Calculated properties

Nb3S5 (P1) | r²SCAN + spin-orbit coupling (remark: The undoped crystal's own electrons and holes change the coefficient by 10 μV/K or more up to 10²⁰ per cm³ at 300 K, up to 10²⁰ at 600 K and up to 10²⁰ at 900 K, and the second set's often at heavier doping and lower temperature too. Those values hang on the overlap, and on giving electrons and holes the same relaxation time. r2SCAN can close a real gap. HSE06 gives these bands no gap) | undoped Seebeck coefficient (best conducting, 300 K): 45 μV/K | undoped Seebeck coefficient (best conducting, 600 K): 64 μV/K | undoped Seebeck coefficient (best conducting, 900 K): 80 μV/K | undoped Seebeck coefficient (second, 300 K): 35 μV/K | undoped Seebeck coefficient (second, 600 K): 78 μV/K | undoped Seebeck coefficient (second, 900 K): 84 μV/K
CsSCN (Pnma), p-type conduction | HSE06 + spin-orbit coupling | Seebeck coefficient at 300 K (doping 1e+18 per cm³): 776 μV/K | Seebeck coefficient at 300 K (doping 1e+19 per cm³): 578 μV/K | Seebeck coefficient at 300 K (doping 1e+20 per cm³): 379 μV/K | Seebeck coefficient at 300 K (doping 1e+21 per cm³): 180 μV/K
La2MnFeO6 (P-1) | r²SCAN+U | energy above hull: 44 meV/atom | density: 6.74 g/cm³
Cs2B2S7 (C2/c) | r²SCAN+rVV10 shifted to the HSE06 gap | refractive index at long wavelengths: 2.01 | electronic permittivity: 4.06 | refractive index at 589 nm: 2.08 | birefringence at long wavelengths: 0.272 | birefringence at 589 nm: 0.313 | Abbe number: 23
CuAuAl (Ama2) | DFT-r2SCAN | quadrupole coupling size (Al): 2.18 MHz | highest NQR line (Al): 0.624 MHz
AlTi7N8 (Fm-3m) | DFT-r2SCAN | wavelength (dip in reflectance): 440 nm | reflectance (dip in reflectance): 13 %
Ba2MgAu3Ga4 (P-4m2) | DFT-r2SCAN | mean Bader charge (Ba): 1.27 e | mean Bader charge (Mg): 1.41 e | mean Bader charge (Au): -1.17 e | mean Bader charge (Ga): -0.11 e
CuCoCr2Te6 (R3m) | r²SCAN+rVV10 | largest atomic moment: 3.08 μB | magnetisation: 0.27 T | size of the spin polarisation at Fermi level: 20 % | lead of parallel spins over the best other order: 7 meV per magnetic atom